Calculated properties

Compound, Space group, Theory, Unit cell volume (44 atoms) [Å³], Volume per atom [Å³]
monoclinic C6H14N2, "P2_1/c, no. 14", PET-MAD-S 1.6+D3(BJ) (machine-learned potential), 332.4, 7.554